Computed values

formula; space group; case; theory; result
Mg-Mo-Pt compound Mg2MoPt9; P4/mmm, no. 123; -; r2SCAN; "Mo 4d partial density of states at the Fermi level per eV per Mo atom 1.08; Pt 5d partial density of states at the Fermi level per eV per Pt atom 0.73"
Mg2Zn2S3Te; Cmmm, no. 65; on the lattice of Mg2Cd2S3Te; AM05; DOS within ~0.2 eV of E_F 0.138 states/eV per atom